First-principles data

formula & symmetry & theory & remark & formation energy [eV per atom] \\
\hline
Y2C2HCl & Cm & r2SCAN & - & -0.99 \\
YSc$_{2}$N$_{3}$ & I4/mmm & optB88-vdW & doubtful: it includes the strain energy of another functional's geometry & -2.12 \\